Simulation summary

When LaCuZnAl2 [Imm2] is calculated with r2SCAN, the unscreened intraband plasma energy is 4.89 eV, the lowest unscreened intraband plasma energy over electric-field directions is 4.74 eV, the lowest-energy plasmon is 12.99 eV, the negative of the ratio of the real to the imaginary part of the permittivity at 633 nm is 0.05, the opaque-surface solar absorptance α_sol is 40 % and the luminous transmittance of a 10 nm thick film is 23 %.
We ran r²SCAN with HSE06 band edges on interstitial P in ferroelectric LiTaO3 [R3c] (in the growth that favours it most) and found that its formation energy (charge +5, Fermi level at VBM) is -14.35 eV, its formation energy (charge +4, Fermi level at VBM) is -11.10 eV, its formation energy (charge +3, Fermi level at VBM) is -8.88 eV, its formation energy (charge -1, Fermi level at VBM) is 10.02 eV, its formation energy (charge -2, Fermi level at VBM) is 14.80 eV and its formation energy (charge -3, Fermi level at VBM) is 18.76 eV.
When MnCo2ZnC [P4/mmm] is calculated with r²SCAN+SOC, the magnetocrystalline anisotropy K is -1.49 MJ/m³, the magnetic anisotropy energy (MAE) is -0.17 meV per magnetic atom and the spin magnetization is 1.22 T.
When PdRuSrAs2 [#119] is calculated with r2SCAN, the interband ε_2 at 0.5 eV is 47, the interband ε_2 at 0.75 eV is 25, the interband ε_2 at 1 eV is 19, the interband ε_2 at 1.25 eV is 14, the interband ε_2 at 1.5 eV is 13 and the interband ε_2 at 2 eV is 12.
We ran r²SCAN+rVV10 on LaRuGeO [P4/nmm] and found that its plasma frequency is 2.94 eV, its Fermi-surface rms average of v_F is 3.85 ×10⁵ m/s, its bulk resistivity × electron mean free path is 23.0 ×10⁻¹⁶ Ω m², its lowest plasma frequency ω_p is 0.52 eV, its highest plasma frequency ω_p in any direction is 3.58 eV and its ρλ product along the best axis is 15.6 ×10⁻¹⁶ Ω m².
When C14H21NO4 [#2] is calculated with r2SCAN, the r2SCAN band gap without spin-orbit coupling is 2.84 eV.
When Sn2Pd4YCa [#187] is calculated with r2SCAN, the ε′(633 nm) is -4.6 and the dielectric loss factor ε″ at 633 nm wavelength is 7.9.
When Cu2ZnF8 [P4/mcc] is calculated with r2SCAN, the hydrostatic pressure coefficient of the energy gap is -13.0 meV/GPa, the theoretical bandgap volume deformation potential α_V is 0.58 eV, the theoretical rate of change of the minimum vertical gap with the natural logarithm of volume is 1.08 eV and the B is 44.8 GPa.
We ran r2SCAN on Pt5RuNi6 [#71] and found that its heat of formation is -0.07 eV atom⁻¹.
We ran HSE06 on Cs2KGdI6 [Fm-3m] and found that its theoretical smallest direct band-gap energy E_g,dir is 4.11 eV and its theoretical E_g^SOC is 3.77 eV.
We ran r²SCAN+rVV10 on Np2Cl8F [P-1] and found that its heat of formation is -2.16 eV atom⁻¹.
When La2SiO5(10-1) with an As2Te3(001) overlayer is calculated with r²SCAN+rVV10, the ideal work of separation is 0.35 J m⁻², the shortest interatomic distance across the interface is 1.96 angstrom and the interfacial dipole energy is 0.52 eV.